According to DFT (r2SCAN), trigonal BaPdUO6 [No. 163] has an ab-plane effective electron mass of 6.5 m_0 and a me* along c of 12 m_0.